compound	space group	functional	energy above hull (E_hull) [meV per atom]	atomization energy per atom [eV per atom]	calculated density [g/cm³]	energy of formation including the spin-orbit interaction [eV per atom]
Bi4 Ca1 S7	#8	r2SCAN+rVV10	24	3.60	5.94	-0.660